DFT results

DFT-r2SCAN predicts that Ba4Mo13O14N7 (P4/mmm, No. 123) (non-spin-polarized) has a K0 of 237 GPa.

DFT-r2SCAN gives VCrSb4 (P4/nbm, No. 125) a K0 of 55 GPa.

DFT-PBE gives W2O5F (P4/mmm, No. 123) a K0 of 201 GPa.

r²SCAN+rVV10 gives thallium bismuth telluride (R-3m, No. 166) (non-spin-polarized) a K0 of 35 GPa.